Simulation summary

At the SCAN level, MnCoAgSn (F-43m) (remark: doubtful) shows a unit cell volume (16 atoms) of 257.9 Å³.
According to MACE-MPA-0 (machine-learned potential), FeNi2 (P2/m) has a unit cell volume of 67.65 Å³ and a number of atoms in the cell of 6.
According to r2SCAN+D4, Rn (Fm-3m) has a unit cell volume of 269.4 Å³ and a number of atoms in the cell of 4.
According to DFT (r2SCAN), Ru6Ti5W (Cmmm) has a unit cell volume (24 atoms) of 347.2 Å³.
According to DFT (PBEsol), O5SSn2 (C2/m) has a unit cell volume (Z = 4) of 467.2 Å³ and a volume per atom of 14.60 Å³.
At the DFT (r2SCAN) level, phenakite (beryllium silicate) shows a unit cell volume (hexagonal axes) of 1109 Å³, a number of formula units Z of 18 and a volume per atom of 8.800 Å³.
According to RPBE, PZT 50/50 (Pb2ZrTiO6) (R3m) has a unit cell volume (hexagonal axes) of 427.6 Å³ and a number of atoms in the cell of 30.
According to DFT (r2SCAN), AuIr2Ta2 (P4/mbm) has a unit cell volume of 168.9 Å³, a number of formula units Z of 2 and a volume per atom of 16.89 Å³.
At the SCAN+rVV10 level, NiTi2 (I4/mcm) shows a unit cell volume of 173.9 Å³ and a number of formula units Z of 4.
According to PET-OMat-S (machine-learned potential), SrCaPd2Zn (Imm2) has a unit cell volume of 233.4 Å³, a number of atoms in the cell of 10 and a volume per atom of 23.34 Å³.
At the DFT (r2SCAN) level, C3Ta2V (P-3m1) shows a unit cell volume of 125.6 Å³ and a number of atoms in the cell of 12.
At the PET-MAD-S 1.6+D3(BJ) (machine-learned potential) level, BaCa2F6 (P-3m1) shows a unit cell volume of 277.1 Å³ and a number of formula units Z of 2.
According to vdW-DF3-opt2, I2Te2Th (P-1) has a unit cell volume (Z = 2) of 395.6 Å³.
At the TM level, Al2In3N2P3 (R3m) shows a unit cell volume (hexagonal axes, Z = 3) of 572.9 Å³ and a volume per atom of 19.10 Å³.
At the PBE+U level, F6FeMnRb2 (P4/mmm) shows a unit cell volume of 156.3 Å³ and a number of formula units Z of 1.
According to DFT-LDA, Al6NbTi (C2/m) has a unit cell volume (16 atoms) of 243.9 Å³ and a volume per atom of 15.24 Å³.
At the WC level, K2Li2Se4Sn (C2/m) shows a unit cell volume (18 atoms) of 439.5 Å³.
At the DFT (r2SCAN) level, SrMg9Ag2 (I41/amd) shows a unit cell volume of 1125 Å³ and a number of atoms in the cell of 48.
At the r2SCAN+rVV10 level, BrCs5I4 (Immm) shows a unit cell volume of 932.4 Å³ and a number of formula units Z of 2.
At the SevenNet-0 (machine-learned potential) level, GeSi5Sn2 (Cmm2) shows a unit cell volume of 382.2 Å³ and a number of atoms in the cell of 16.
According to r2SCAN+U, La7Ni8O32Sc (P1) has a unit cell volume (Z = 1) of 605.3 Å³ and a volume per atom of 12.61 Å³.
According to DFT-LDA, As3CsSn4 (P4/mmm) has a unit cell volume of 242.3 Å³, a number of formula units Z of 1 and a volume per atom of 30.29 Å³.
According to DFT (r2SCAN), UAsS (I4/mmm) has a unit cell volume (12 atoms) of 257.1 Å³.
At the DFT (PBEsol) level, Co5Mo2Ru (Amm2) shows a unit cell volume (Z = 2) of 185.7 Å³ and a volume per atom of 11.61 Å³.
According to LAK, GeSi2Sn (Cm) has a unit cell volume of 160.2 Å³, a number of formula units Z of 2 and a volume per atom of 20.02 Å³.
According to PET-MAD-S 1.6 (machine-learned potential), arsenic trioxide (As2O3) (P4_2/mcm) has a unit cell volume (Z = 2) of 124.7 Å³ and a volume per atom of 12.47 Å³.
According to DFT (PBE), MoN4Nb3 (P-6m2) has a unit cell volume of 85.82 Å³ and a number of atoms in the cell of 8.
According to PET-OMat-S (machine-learned potential), C2V2W (R3m) has a unit cell volume (hexagonal axes, Z = 3) of 160.5 Å³.
At the SevenNet-l3i5 (machine-learned potential) level, YAl2InO6 (R-3) shows a unit cell volume (hexagonal axes, 30 atoms) of 376.3 Å³ and a volume per atom of 12.54 Å³.
According to DFT (PBE), white tin (tin) has a unit cell volume of 112.6 Å³, a number of atoms in the cell of 4 and a volume per atom of 28.15 Å³.
According to HISS, C3SiTiW (P3m1) has a unit cell volume of 71.12 Å³ and a number of atoms in the cell of 6.
According to DFT (r2SCAN), BeCu2PbSe4 (Ama2) has a unit cell volume (Z = 4) of 721.2 Å³ and a volume per atom of 22.54 Å³.